Crystal & Space group & System & Method & Remark & Binding energy of an extra fluorine atom to the host lattice [eV] \\
\hline
Cd₃BeSe₄ & P-43m, no. 215 & interstitial F (Fᵢ) & r2SCAN+rVV10 & may include the filling of a band & 2.34 \\